Computed values

compound & space group & system & method & remark & result \\
\hline
GeSi$_{10}$C & No. 156 & biaxial ε$_∥$ = +1.5%, (11-20) plane & PBEsol & doubtful: differences from other cells or methods may come from unequal k-meshes, smearings or other settings & frequency of the lowest Γ-point optical mode (negative values denote imaginary frequencies) 64.93 1/cm \\
BaCu$_2$O$_2$ & No. 141 & strained +3% in shear between [100] and [001] & PBEsol & - & frequency of the lowest Γ-point optical mode (negative values denote imaginary frequencies) 45.99 1/cm \\
FrAgCu$_2$Se$_2$ & No. 12 & +2% (010) biaxial strain, out-of-plane dimension fixed & r2SCAN & - & frequency of the lowest Γ-point optical mode (negative values denote imaginary frequencies) 36.84 1/cm; average ε$_∞$ 4.558; orientationally averaged refractive index in the long-wavelength limit 2.135 \\
Ti$_3$Co$_2$Ga & No. 123 & - & r2SCAN & - & frequency of the lowest Γ-point optical mode (negative values denote imaginary frequencies) 90.99 1/cm \\
ScGaN$_2$ & No. 8 & ε = +2% along [010], all other strain components zero & r2SCAN & - & frequency of the lowest Γ-point optical mode (negative values denote imaginary frequencies) 134.1 1/cm \\
BaTlO$_6$I & No. 149 & - & SevenNet-0 (machine-learned potential) & - & frequency of the lowest Γ-point optical mode (negative values denote imaginary frequencies) 64.33 1/cm \\
EuCuCoP2 & I-4m2 & - & PBEsol & - & frequency of the lowest Γ-point optical mode (negative values denote imaginary frequencies) 130.3 1/cm \\
Ga$_5$P$_4$As & No. 82 & - & GFN1-xTB (tight binding) & - & frequency of the lowest Γ-point optical mode (negative values denote imaginary frequencies) 89.54 1/cm \\